Computed values

1. baddeleyite-type NbNO (P21/c): r2SCAN static dielectric constant 29.9
2. CeCrS3 (Pnma), temp. 300 K: r2SCAN median speed (heat carriers along the best direction) 1.9 km/s, median lifetime (heat carriers along the best direction) 6.5 ps
3. 3R-CuAlO2, Mg on the Cu site (Mg(Cu)): r²SCAN with HSE06 band edges transition level above valence band (+1/0) 2.58 eV, transition level below conduction band (+1/0) 0.90 eV, transition level above valence band (0/-1) 3.23 eV, transition level below conduction band (0/-1) 0.26 eV
4. In2SnTe (I-42d): HSEsol computed least direct gap 0.36 eV, density 5.62 g/cm³, energy above competing phases 22 meV/atom